r2SCAN meta-GGA predicts that AuPd3S4 in Cmmm, no. 65 has a cell volume V (Z = 2) of 313.4 Å³. DFT (PBE) predicts that beta-CrRbCl3 in C2/m, no. 12 has a cell volume V of 563.0 Å³ and a number of formula units Z of 4. DFT (PBEsol) gives Ga2In2PAs3 in Pm, no. 6 a cell volume V of 196.6 Å³, a number of atoms in the cell of 8 and a volume per atom of 24.57 Å³. GFN1-xTB (tight binding) gives Al2Ga5InP8 in Cm, no. 8 a cell volume V (32 atoms) of 720.1 Å³.